Simulation summary

Formula	Symmetry	Theory	Result
CdZnAsI	R3m	r2SCAN+rVV10	mean Bader charge (Cd) 0.60 e; mean Bader charge (Zn) 0.55 e; mean Bader charge (As) -0.71 e; mean Bader charge (I) -0.44 e
CrNi9Sn2	P4/mmm	r²SCAN	mean Bader charge (Cr) 0.86 e; mean Bader charge (Ni) -0.22 e; mean Bader charge (Sn) 0.56 e
CrBe2	P63/mmc	r²SCAN	mean Bader charge (Cr) 0.08 e
Mg₂Ni₃Sb	R3̄m, #166	r²SCAN	mean Bader charge (Mg) 1.59 e; mean Bader charge (Ni) -0.83 e; mean Bader charge (Sb) -0.68 e
PdPt₃Zn	P2₁/m, #11	r²SCAN	mean Bader charge (Pd) 0.01 e; mean Bader charge (Pt) -0.23 e; mean Bader charge (Zn) 0.68 e
KC₄N₃ (potassium tricyanomethanide)	P1̄, #2	r²SCAN	mean Bader charge (K) 0.89 e; mean Bader charge (C) 0.80 e; mean Bader charge (N) -1.36 e
VNi₂P₂	P3̄m1, #164	r²SCAN	mean Bader charge (V) 1.27 e; mean Bader charge (Ni) 0.12 e; mean Bader charge (P) -0.76 e
In₄I₄Br	C2/m, #12	r2SCAN+rVV10	mean Bader charge (In) 0.71 e; mean Bader charge (I) -0.54 e; mean Bader charge (Br) -0.67 e